Simulation summary

r2SCAN gives B2BaMgO5 [No. 14] (at T = 300 K) a force from third-order IFCs as % of that from second-order IFCs at classical thermal displacements of 13, a percentage of the inverse lifetime of heat-carrying phonons due to four-phonon collisions of 14 and a 100 × κC/(κP + κC) of 22.

r2SCAN predicts that FeNiSb2Zr2 [No. 122] (at T = 600 K) has a force from third-order IFCs as % of that from second-order IFCs at classical thermal displacements of 17, a percentage of the inverse lifetime of heat-carrying phonons due to four-phonon collisions of 7 and a 100 × κC/(κP + κC) of 6.

r²SCAN+U predicts that spinel Cr2MnO4 (at T = 300 K) has a force from third-order IFCs as % of that from second-order IFCs at classical thermal displacements of 15, a percentage of the inverse lifetime of heat-carrying phonons due to four-phonon collisions of 4 and a 100 × κC/(κP + κC) of 1.

r2SCAN predicts that GeInLiO4 [No. 62] (at T = 300 K) has a force from third-order IFCs as % of that from second-order IFCs at classical thermal displacements of 16, a percentage of the inverse lifetime of heat-carrying phonons due to four-phonon collisions of 14 and a 100 × κC/(κP + κC) of 14.